First-principles data

When Ga<sub>3</sub>PAsSb (space group Cmc2<sub>1</sub>, orthorhombic) is calculated with r2SCAN, the volume of the conventional unit cell (Z = 4) is 569.6 Å³.
When Mo2SiO6 (space group C2/m) is calculated with r2SCAN, the volume of the conventional unit cell is 170.8 Å³, the number of atoms in the cell is 18 and the volume per atom is 9.490 Å³.
When Pb<sub>2</sub>SnSSe<sub>2</sub> (space group Imm2, orthorhombic) is calculated with PBEsol, the volume of the conventional unit cell (12 atoms) is 320.9 Å³.
When Zr<sub>2</sub>In<sub>2</sub>N (space group R-3m, rhombohedral) is calculated with PBEsol, the volume of the conventional unit cell (hexagonal axes, 15 atoms) is 282.0 Å³.
We ran r2SCAN on Sc<sub>4</sub>AuCSb (space group Cmcm, orthorhombic) and found that its volume of the conventional unit cell (Z = 4) is 563.6 Å³.
We ran r2SCAN on Re<sub>3</sub>Os<sub>6</sub>Pd (space group Amm2, orthorhombic) and found that its volume of the conventional unit cell is 284.4 Å³ and its number of atoms in the cell is 20.
We ran PET-OMAD-S (machine-learned potential) on Sn<sub>2</sub>GeSi (space group R3m, rhombohedral) and found that its volume of the conventional unit cell (hexagonal axes) is 331.8 Å³ and its number of formula units Z is 3.
We ran SevenNet-l3i5 (machine-learned potential) on Ni<sub>9</sub>Al<sub>2</sub>Ge (space group P-3m1, trigonal) and found that its volume of the conventional unit cell (12 atoms) is 135.4 Å³.